Calculated properties

LiCuMn<sub>2</sub>O<sub>6</sub> (Cm)
functional: r2SCAN+U
magnetic moment: 0.00 μB per formula unit